Formula, Symmetry, Theory, Remark, Result
InPS4, I-4, r2SCAN, -, cell volume V (Z = 2) 299.6 Å³
AsSbSr, P3m1, optB88-vdW, -, cell volume V 92.01 Å³; number of formula units Z 1
manganese nickel silicide Mn4Ni5Si3, Amm2, r2SCAN, -, cell volume V 288.2 Å³; number of formula units Z 2
lithium tin sulfide Li4SnS4, P4_2/nmc, r2SCAN, -, cell volume V 375.7 Å³; number of atoms in the cell 18
niobium tungsten titanium oxide NbWTi2O8, Cm, r2SCAN, -, cell volume V 298.1 Å³; number of formula units Z 2; volume per atom 12.42 Å³
Pb2OIF, Cmme, r2SCAN, -, cell volume V 481.4 Å³; number of atoms in the cell 20
B2CU, Pmma, PET-MAD-S 1.6 (machine-learned potential), -, cell volume V (Z = 2) 86.41 Å³
silver bromide AgBr2, I-4, r2SCAN+rVV10, -, cell volume V 360.1 Å³; number of formula units Z 4
Ir, -, PBEsol, -, cell volume V (4 atoms) 56.33 Å³; volume per atom 14.08 Å³
iron aluminum nitride Fe7AlN2, P4/mmm, PBEsol, -, cell volume V (Z = 1) 100.6 Å³
Au-Li compound AuLi4, I4/mmm, PBEsol, -, cell volume V (Z = 2) 168.0 Å³; volume per atom 16.80 Å³
Be4BrF6I, Cm, PBE, -, cell volume V (24 atoms) 448.3 Å³; volume per atom 18.68 Å³
galena (PbS), Fm-3m, r2SCAN, -, cell volume V (8 atoms) 211.4 Å³
oldhamite (CaS), -, r2SCAN+rVV10, -, cell volume V 182.7 Å³; number of atoms in the cell 8
MgO4SiZn, I2_12_12_1, r2SCAN, -, cell volume V (28 atoms) 316.4 Å³
barium cerium zirconium oxide Ba5Ce4ZrO15, C2/m, HSE06, -, cell volume V (100 atoms) 1647 Å³; volume per atom 16.47 Å³
AuBrS2, C222_1, HSE06+D3, -, cell volume V 431.9 Å³; number of atoms in the cell 16
La2NiO12Sr2W2, R-3m, SevenNet-0 (machine-learned potential), -, cell volume V (hexagonal axes) 748.5 Å³; number of formula units Z 3; volume per atom 13.13 Å³
Ti-Ta-Cu compound Ti4TaCu3, P4/mmm, HSE06, doubtful: it relaxed to a cell whose proportions differ from the given one's by over 8%, cell volume V 122.6 Å³; number of formula units Z 1; volume per atom 15.32 Å³
RuNiSi2, P21, PBE, -, cell volume V (8 atoms) 98.46 Å³; volume per atom 12.31 Å³
strontium tin bismuth phosphide Sr2SnBiP2, P4mm, PBE, -, cell volume V 180.0 Å³; number of formula units Z 1
platinum bismuth tin oxide PtBi2SnO6, R3, HSE06, -, cell volume V (hexagonal axes) 428.8 Å³; number of atoms in the cell 30; volume per atom 14.29 Å³
Al2CoCu2PtZr2, P-4m2, PBEsol, -, cell volume V (Z = 1) 119.0 Å³; volume per atom 14.87 Å³
GeMg2O8Zn4, I4/mmm, MACE-MPA-0 (machine-learned potential), -, cell volume V 318.5 Å³; number of formula units Z 2; volume per atom 10.62 Å³